According to SevenNet-0 (machine-learned potential), rutile VO2 in P42/mnm, No. 136 has a volume of the unit cell of 62.31 Å³, a number of formula units Z of 2 and a volume per atom of 10.38 Å³.